crystal & space group & method & lowest ω$_{opt}$(Γ) (< 0 if imaginary) [cm-1] \\
\hline
CsKLiP & R3m & PBEsol & 68.38 \\